[r2SCAN] SnZnPt6 (P4/mmm, no. 123): E_form = -0.38 eV per atom
[HSE06] Hg3CuTi4 (I4/mmm, no. 139): E_form = -0.11 eV per atom